DFT-LDA gives a 2D sheet of Al2Cl5F (remark: doubtful: the cell and its end members may not have kept one structure) a ΔE_mix vs. isostructural 2D AlCl3 and 2D AlF3 of 17.25 meV atom⁻¹.